Computed values

Sn₃Hf₅B₄N₄ (space group Cm) by DFT-PBEsol → mean Hf–neighbor distance (5 nearest neighbors) 2.286 angstrom, mean Sn–neighbor distance (5 nearest neighbors) 2.729 angstrom
Ti₂HfSe₆ (space group P3̄1m) by r²SCAN+rVV10 → exfoliation energy normalised by in-plane area 20.6 meV/Å², energy per atom required to isolate a layer from the bulk 78 meV per atom, monolayer IP 5.48 eV
In₂Pd₂AgNi (space group P3m1) by rMS-RPBEl → V/N 16.2 Å³ per atom
Pb₃Zr₅Sb (112̄2) (space group P6₃/mcm), terminated by Pb over 2 Zr by DFT (r2SCAN) → work function 4.01 eV
MoRb₂Cl₆ (space group R3̄m) by r²SCAN+U+rVV10 → paramagnetic Curie–Weiss temperature -1.2 K [lab value: MoRb2Cl6 (Fm-3m): Curie-Weiss temperature = -176 K]
C₂H₅CuINS (space group P31c) by r²SCAN+rVV10 → ρ_calc 2.82 g/cm^3
ScNiGa₂ contact on CdSe(0001) by DFT (r2SCAN) → interface energy E_int -0.10 J m⁻²
Cu3POSe3 (space group Cm), (001) surface, ending in half a plane of Cu over Se, from the bulk band edges by DFT (r2SCAN) → surface ionization potential (IP) 4.50 eV
AuRbP (space group Cmce) by r²SCAN+rVV10 → V/N 27.6 Å³ per atom
manganese distannide (space group I4/mcm) by DFT-PBEsol → current-weighted electron mean free path at 300 K 4.4 nm, abs((j_↑ − j_↓)/(j_↑ + j_↓)) 0.0 %
WRh₂O₆ (space group P4₂/mnm), holes by HSE06 with spin–orbit coupling → thermoelectric power at 600 K and a carrier density of 1e+18 cm⁻³ 789 uV/K, thermoelectric power at 600 K and a carrier density of 1e+19 cm⁻³ 591 uV/K, thermoelectric power at 600 K and a carrier density of 1e+20 cm⁻³ 393 uV/K, thermoelectric power at 600 K and a carrier density of 1e+21 cm⁻³ 198 uV/K
U₂NaO₂Br₆ (space group Immm) by r²SCAN+rVV10 → magnitude of the U spin magnetic moment with spin-orbit coupling 1.14 Bohr magnetons